Calculated properties

rVV10 run on monoclinic Au1 Br5 C3 Cl1 N1 [P2_1/m] (remark: doubtful: the cell's symmetry or starting geometry may have kept it from a lower structure) finished: volume of the conventional unit cell = 540.3 Å³, number of formula units Z = 2
DFT (LDA) run on SrScSn2Si2 [Amm2] finished: volume of the conventional unit cell (12 atoms) = 267.3 Å³, volume per atom = 22.27 Å³
DFT-r2SCAN run on cubic K3Sb [Fm-3m] finished: cell volume = 604.6 Å³, number of atoms in the cell = 16
DFT-PBEsol run on CaLiNiP2 [I-4m2] finished: volume of the unit cell (10 atoms) = 144.7 Å³
MACE-MPA-0 (machine-learned potential) run on rhombohedral C3 Nb2 Ta2 [R3m] finished: volume of the unit cell (hexagonal axes, 21 atoms) = 261.0 Å³
r2SCAN+rVV10 run on rhombohedral F3 Sn1 [R-3c] finished: unit cell volume (hexagonal axes, 24 atoms) = 454.1 Å³
mBEEF run on Ca2TaO3 [Immm] finished: unit cell volume (Z = 2) = 149.5 Å³
DFT-PBEsol run on TaAgGa2 [P4/mmm] finished: volume of the conventional unit cell (4 atoms) = 63.57 Å³
DFT-r2SCAN run on cubic Be1 La2 Pd6 [Fm-3m] finished: conventional cell volume (36 atoms) = 636.8 Å³, volume per atom = 17.69 Å³
DFT-r2SCAN run on orthorhombic Cl2 Li4 N1 Ni1 [Immm] finished: conventional cell volume = 247.4 Å³, number of atoms in the cell = 16
DFT-r2SCAN run on cubic N2 W1 [Fm-3m] finished: volume of the unit cell = 117.8 Å³, number of atoms in the cell = 12, volume per atom = 9.812 Å³
EAM (force field) run on tetragonal Co1 Ni2 Pd1 [I-4m2] finished: unit-cell volume (8 atoms) = 96.87 Å³
DFT-HSE06 run on Cu2C2N2SeS [Cm] finished: unit cell volume = 611.4 Å³, number of formula units Z = 4, volume per atom = 19.11 Å³
PET-OMat-S+D3(BJ) (machine-learned potential) run on cubic ordered HgTe0.75S0.25 [P-43m] finished: conventional cell volume (8 atoms) = 261.9 Å³, volume per atom = 32.74 Å³
B3LYP run on MnGeP2 [I-42d] finished: unit cell volume (Z = 4) = 350.1 Å³
DFT-PBEsol run on rhombohedral Mg4 Se2 Sn1 Te3 [R3m] finished: unit-cell volume (hexagonal axes) = 740.1 Å³, number of formula units Z = 3